Simulation summary

CN3Zr4 in Pm-3m by PET-MAD-S 1.6 (machine-learned potential) → unit cell volume 98.96 Å³, number of formula units Z 1, volume per atom 12.37 Å³
Cl4CsLi3 in Cmmm by DFT-r2SCAN → unit cell volume 379.8 Å³, number of formula units Z 2, volume per atom 23.74 Å³